First-principles data

When RhNiAs (P4/nmm) is calculated with r2SCAN + SOC (remark: The undoped crystal's own electrons and holes change the coefficient by 10 μV/K or more up to 10²¹ per cm³ at 300 K, up to 10²¹ at 600 K and up to 10²¹ at 900 K, and the second set's often at heavier doping and lower temperature too. Those values, of which some even have their sign reversed, hang on the overlap, and on giving electrons and holes the same relaxation time. r2SCAN can close a real gap. HSE06 gives these bands no gap), the undoped Seebeck coefficient (300 K) is -5 μV/K, the undoped Seebeck coefficient (600 K) is -10 μV/K and the undoped Seebeck coefficient (900 K) is -15 μV/K.

We ran r2SCAN + SOC on Li7Sn2 (Cmmm) (remark: The undoped crystal's own electrons and holes change the coefficient by 10 μV/K or more up to 10²⁰ per cm³ at 300 K, up to 10²¹ at 600 K and up to 10²¹ at 900 K, and the second set's often at heavier doping and lower temperature too. Those values, of which some even have their sign reversed, hang on the overlap, and on giving electrons and holes the same relaxation time. r2SCAN can close a real gap. HSE06 gives these bands no gap) and found that its undoped Seebeck coefficient (300 K) is -7 μV/K, its undoped Seebeck coefficient (600 K) is -10 μV/K and its undoped Seebeck coefficient (900 K) is -9 μV/K.

We ran r2SCAN + SOC on Pd3S (Cmcm) (remark: The undoped crystal's own electrons and holes change the coefficient by 10 μV/K or more up to 10²¹ per cm³ at 300 K, up to 10²¹ at 600 K and up to 10²¹ at 900 K, and the second set's often at heavier doping and lower temperature too. Those values, of which some even have their sign reversed, hang on the overlap, and on giving electrons and holes the same relaxation time. r2SCAN can close a real gap. HSE06 gives these bands no gap) and found that its undoped Seebeck coefficient (300 K) is 1 μV/K, its undoped Seebeck coefficient (600 K) is -6 μV/K and its undoped Seebeck coefficient (900 K) is -14 μV/K.

When Cd2HgSe2S (Cmc21) is calculated with r2SCAN + SOC (remark: The undoped crystal's own electrons and holes change the coefficient by 10 μV/K or more up to 10¹⁸ per cm³ at 600 K and up to 10¹⁹ at 900 K, and the second set's often at heavier doping and lower temperature too. Those values, of which some even have their sign reversed, hang on the gap, and on giving electrons and holes the same relaxation time. r2SCAN usually makes a gap too narrow. HSE06 gives these bands a gap of 1.11 eV), the undoped Seebeck coefficient (a, 600 K) is -450 μV/K, the undoped Seebeck coefficient (a, 900 K) is -293 μV/K, the undoped Seebeck coefficient (b, 600 K) is -442 μV/K, the undoped Seebeck coefficient (b, 900 K) is -291 μV/K, the undoped Seebeck coefficient (c, 600 K) is -470 μV/K and the undoped Seebeck coefficient (c, 900 K) is -308 μV/K.